Simulation summary

Q: What does r2SCAN give for CuGaIrMg3Y3 (space group P-6)?
A: The width of the hyperbolic region is 0.00 eV and the absorptive part ε2 of the interband dielectric function averaged from 800 to 2500 nm is 40.

Q: What does r2SCAN with HSE06 band edges give for Si on Ti's site in Ba2TiSi2O8 (space group P4bm) (in the growth that favours it most) (remark: further charges may be stable)?
A: The defect formation energy at mid-gap is 1.16 eV.

Task: estimate the PBEsol result for CaRuO4 (space group I41/amd).
Answer: calculated direct gap Eg,dir 0.511 eV

Task: estimate the r2SCAN result for MnPd7As2 (space group I4/mmm).
Answer: density of electronic states at εF 0.36 per eV per atom

Task: estimate the r2SCAN with HSE06 band edges result for the GdSi/SiGe(100) contact (remark: 4f levels left out).
Answer: electron Schottky barrier 0.48 eV and hole Schottky barrier 0.55 eV

Q: What does r2SCAN give for CrSe3Sn (space group R-3)?
A: The worst-axis ρ0λ is 51.6 ×10⁻¹⁶ Ω m² and the transport spin polarization is -6 %.

Task: estimate the r2SCAN+rVV10 result for Cs3Pb2NpSe6 (space group C2/m).
Answer: average Bader charge of Cs 0.77 e, average Bader charge of Pb 0.97 e, average Bader charge of Np 1.90 e and average Bader charge of Se -1.03 e

Q: What does r2SCAN+U give for FeMn2O4 (space group I4_1/amd)?
A: The shear modulus of elasticity is 54.6 GPa, the E-modulus is 146 GPa, the Poisson's coefficient ν is 0.34, the crystal density is 4.93 g/cm3, the B is 146 GPa and the AU is 1.5.